Computed values

hocartite (Ag$_{2}$FeSnS$_{4}$), at 300 kelvin / r2SCAN meta-GGA / percentage ratio of third-order to harmonic forces under classical thermal sampling: 23 / percentage contribution of four-phonon processes to the scattering of heat-carrying phonons: 31 / Wigner coherence term as a percentage of total κ$_{L}$: 9
tetragonal KMgBi in No. 129, under 4 GPa / HSE06 hybrid DFT / volume per atom: 30 Å^3/atom
antiperovskite Co$_{3}$InN / r2SCAN meta-GGA / N(E$_{F}$): 0.31 per eV per atom
BaMnGa3 in Pm-3m / r2SCAN meta-GGA / ε$_{1}$ at 633 nm: 6.8 / imaginary part of the relative permittivity at 633 nm: 17
hexagonal GdAgGe in No. 189 / HSE06 hybrid DFT / ΔE$_{f}$: -0.7 eV per atom
tetragonal Pu$_{5}$Os$_{3}$ in No. 140 / r2SCAN meta-GGA / ratio of absorption cross-section to particle volume for a small sphere suspended in water at wavelengths of 400 to 700 nm: 11 μm²/μm³ / ratio of absorption cross-section to particle volume for a small sphere suspended in water at wavelengths of 700 to 1350 nm: 3.6 μm²/μm³
cubic Au$_{4}$InSn$_{12}$ in No. 204 / r2SCAN meta-GGA / number of electrons in occupied 5d states per Au atom: 9.5 / centre of gravity of the occupied Au 5d states with respect to the Fermi energy: -5.36 eV / number of electrons in occupied 5s states per In atom: 1.8 / centre of gravity of the occupied In 5s states with respect to the Fermi energy: -4.01 eV / number of electrons in occupied 5p states per In atom: 1.2 / centre of gravity of the occupied In 5p states with respect to the Fermi energy: -3.83 eV
orthorhombic NaLuCl$_{4}$ in No. 60 / r2SCAN+rVV10 / average atomic basin volume of sodium from Bader analysis: 9.3 Å^3 / average atomic basin volume of lutetium from Bader analysis: 13.3 Å^3 / average atomic basin volume of chlorine from Bader analysis: 33.2 Å^3
tetragonal Nb$_{2}$FeCo$_{9}$ in No. 123 / r2SCAN meta-GGA / ε″ (interband, 3 eV): 23 / ε″ (interband, 5 eV): 7.5
cubic Cd$_{3}$MnS$_{4}$ in No. 215 / r2SCAN+rVV10 / energy offset ΔE to the next same-spin valence band: 0.00 eV
monoclinic Mn$_{2}$PtSe$_{6}$ in No. 12, at 300 kelvin / r2SCAN+rVV10 / κ$_{ph}$: 17 W m⁻¹ K⁻¹ / κ$_{L}$ (isotopically pure): 18 W m⁻¹ K⁻¹ / lattice thermal conductivity κ$_{L}$ for 100 nm grains: 8.9 W m⁻¹ K⁻¹ / phonon thermal diffusivity D$_{ph}$: 9.7 mm²/s / isochoric heat capacity Cv: 1.77 MJ/(m³ K) / heat-capacity-weighted relative anharmonic linewidth (% of phonon frequency): 0.48
RbMnPuS3 in Cmcm / r2SCAN+rVV10 / effective density of states in the valence band at room temperature: 4.8e+19 cm⁻³ / energy offset ΔE to the next same-spin valence band: 0.00 eV / ΔE to VB top of opposite spin: 0.75 eV
Y$_{1.5}$Sc$_{4.5}$WO$_{12}$ in No. 148, randomly mixed alloy / r2SCAN meta-GGA / volume per atom: 12 Å^3/atom
orthorhombic La$_{3}$ZrAs$_{4}$ in No. 65 / r2SCAN+rVV10 / centre of gravity of the occupied As 4s states with respect to the Fermi energy: -10.54 eV / number of electrons in occupied 4p states per As atom: 3.8 / centre of gravity of the occupied As 4p states with respect to the Fermi energy: -2.62 eV
monoclinic Cu$_{2}$As$_{4}$S$_{3}$Cl$_{2}$ in No. 11 / HSE06 hybrid DFT / computed minimum direct energy gap: 2.63 eV / computed fundamental gap including spin–orbit effects: 2.58 eV
I-42d AgAlSe2(103) on I-42d AgInSe2(103) / r2SCAN+rVV10 with dielectric-dependent hybrid r2SCAN band edges (remark: not checked against measurements) / valence band lineup (film measured from the substrate): -0.52 eV / conduction band lineup (film measured from the substrate): 1.21 eV
orthorhombic Cs$_{2}$Te in No. 62 / r2SCAN+rVV10 / r.m.s. amplitude of vibration of cesium parallel to the a axis at 298 K: 0.254 Å / r.m.s. amplitude of vibration of cesium parallel to the b axis at 298 K: 0.206 Å / square root of the c-axis mean-square displacement (MSD) of Cs at 298 K: 0.205 Å / r.m.s. amplitude of vibration of tellurium parallel to the a axis at 298 K: 0.231 Å / r.m.s. amplitude of vibration of tellurium parallel to the b axis at 298 K: 0.176 Å / square root of the c-axis mean-square displacement (MSD) of Te at 298 K: 0.179 Å
monoclinic Sr$_{6}$Co$_{3}$FeO$_{12}$ in No. 5 / r2SCAN+U shifted to the HSE06 gap / computed blueshift of the absorption onset from the bandgap: 0.17 eV / direct absorption onset at α = 10 μm⁻¹: 3.00 eV / linear absorption coefficient (direct transitions, 589 nm): 0.00 per μm / ideal solar cell efficiency for a 0.5 μm thick absorber with direct absorption only: 6.0 %
monoclinic BaGaPaO$_{5}$ in No. 15 / r2SCAN shifted to the HSE06 gap / n(589 nm) at 27° from the a axis: 1.86 / refractive index n for 589 nm light polarised at 50° to the c axis: 1.89 / index of refraction along b at a wavelength of 589 nm: 1.89
monoclinic Na$_{2}$CrF$_{4}$ in No. 14, at 300 kelvin / r2SCAN+U / percentage ratio of third-order to harmonic forces under classical thermal sampling: 25 / percentage contribution of four-phonon processes to the scattering of heat-carrying phonons: 19 / Wigner coherence term as a percentage of total κ$_{L}$: 27
monoclinic NiAl$_{2}$(P$_{2}$S$_{6}$)S$_{2}$ in No. 12 / r2SCAN+rVV10 / E(trial's own order) − E(lowest order found, collinear or not): 0.0 meV per magnetic atom / noncollinear stabilization energy with the crystal structure held fixed: 0.0 meV per magnetic atom / energy gain of noncollinear order over the lowest collinear state: 0.0 meV per magnetic atom / E(lowest coplanar or collinear) − E(noncoplanar): 0.0 meV per magnetic atom / stabilization energy of the lowest collinear or noncollinear state relative to the ferromagnet: 28 meV per magnetic atom / net magnetization after relaxing the spin orientations: 0.00 T
Sr2P2Se6 in P21/c, at 600 K / r2SCAN+rVV10 / percentage ratio of third-order to harmonic forces under classical thermal sampling: 25 / percentage contribution of four-phonon processes to the scattering of heat-carrying phonons: 12 / Wigner coherence term as a percentage of total κ$_{L}$: 25
orthorhombic Cs$_{2}$LiVO$_{4}$ in No. 36 / r2SCAN, static, by perturbation theory / maximum static SHG coefficient for parallel polarizations: 3.06 pm/V / powder-averaged static SHG coefficient: 1.95 pm/V
trigonal AgBiTeO$_{6}$ in No. 163 / r2SCAN meta-GGA / ε″ (interband, 0.5 eV): 2.4 / ε″ (interband, 0.75 eV): 4.4 / ε″ (interband, 1 eV): 3.3 / ε″ (interband, 1.25 eV): 4.0 / ε″ (interband, 1.5 eV): 3.8 / ε″ (interband, 2 eV): 1.3
PtSr on amorphous Al2O3 / r2SCAN meta-GGA (remark: a learned potential made the glass) / vacuum work function of the separated metal slab: 2.50 eV / unrelaxed work of separation: 1.95 J m⁻²
triclinic C$_{16}$H$_{14}$CdO$_{7}$ in No. 2 / HSE06 hybrid DFT / computed minimum direct energy gap: 3.74 eV / computed fundamental gap including spin–orbit effects: 3.69 eV
GaSe2 in P1 / HSE06+SOC / Seebeck coefficient along the most conductive principal axis at 900 K without doping: -854 uV/K / thermopower S at 900 K (undoped, direction of second-highest electrical conductivity): -25 uV/K / intrinsic thermopower along the third most conductive direction at 900 K: -693 uV/K
triclinic Y$_{7}$FeBr$_{12}$ in No. 2 / r2SCAN+rVV10 / effective density of states in the valence band at room temperature: 5.4e+19 cm⁻³ / energy offset ΔE to the next same-spin valence band: 0.01 eV / ΔE to VB top of opposite spin: 0.16 eV
trigonal HfTeS in No. 156 / r2SCAN+rVV10 / reflectivity for light of wavelength 450 nm: 27 % / reflectivity for light of wavelength 550 nm: 46 % / reflectivity for light of wavelength 633 nm: 54 % / reflectivity for light of wavelength 650 nm: 54 %
tetragonal Rh$_{2}$Ga$_{3}$ in No. 139 / r2SCAN meta-GGA / electric field gradient (EFG) V$_{zz}$ at rhodium nuclei: -4.97 ×10²¹ V/m² / Rh-site field-gradient asymmetry parameter: 0.00
La5Rh2O12 in C2/m / r2SCAN meta-GGA / hole band mass in a direction inclined at 2° to [100]: 6.2 mₑ / m*$_{h}$,b: 9.2 mₑ / hole effective mass m$_{h}$* at 2° from the (001) normal: 21 mₑ
tetragonal CaHgC$_{4}$N$_{4}$S$_{4}$ in No. 82 / DD-RSH-CAM / computed electronic band gap: 4.8 eV